Calculated properties

With HSE06, we obtain for MoCu2 (I4/mmm) a K_0 of 182 GPa.
With rVV10, we obtain for PdS₂Br₆ (P-1) a K_0 of 18 GPa.
Calculations on Ta2MoAu (P4/mmm) with r²SCAN yield a K_0 of 222 GPa.
Calculations on Co₈YCa₃P₈ (P4/mmm) with r²SCAN yield a K_0 of 113 GPa.
With r2SCAN+rVV10, we obtain for BiCo₂Ho₅ (I4/mcm) a K_0 of 60 GPa.
Calculations on SrHfAs2 (R-3m) with r2SCAN+rVV10 yield a K_0 of 77 GPa.
Calculations on BaNiGa3 (Cmcm) with r²SCAN yield a K_0 of 59 GPa.
Calculations on AgErP₂Se₆ (P-31c) with r2SCAN+rVV10 yield a K_0 of 27 GPa.